First-principles data

crystal & symmetry & theory & bulk modulus B$_0$ [GPa] \\
\hline
Bi$_3$Zn$_2$Ba$_2$ & Cmcm & r2SCAN+rVV10 & 37 \\
Ni$_3$MgSi$_6$ & R-3m & r2SCAN meta-GGA & 132 \\
Ir$_3$La$_8$Te$_4$S & R-3m & r2SCAN+rVV10 & 67 \\
AgMg$_2$Sc & Cmcm & r2SCAN meta-GGA & 59 \\
InPtBa & P2$_1$3 & r2SCAN meta-GGA & 47 \\
Ca$_8$As$_5$Br & I-4 & r2SCAN+rVV10 & 46 \\
PdCa$_4$N & C2/c & r2SCAN meta-GGA & 42 \\
AlCo$_7$ & Im-3m & r2SCAN meta-GGA & 194 \\